Within r2SCAN meta-GGA, ZnCu₂Na₂Te₃ (P6₃mc, no. 186) is found to have a volume of 25 Å³ per atom. Measurements on BiNbO4 (phase not stated) find a density of 7.297 g/cm³ (from XRD lattice parameters). Within r2SCAN meta-GGA, BiNbO4 (P-1) is found to have a density of 7.36 g/cm³, an energy above competing phases of 8 meV/atom and a cohesive energy of 5.64 eV/atom.